- VNiP [Pnma]: Meep, on r2SCAN 193 nm extinction ratio as a wire-grid polarizer 26.0 dB, transmission of the wire grid at 193 nm 29 %
- InRhO₃ perovskite, gap: HSE06, wavelength: 193, period: 100, width: 30, height: 150: Meep, on r2SCAN with the gap of HSE06 193 nm extinction ratio as a wire-grid polarizer 32.6 dB, transmission of the wire grid at 193 nm 26 %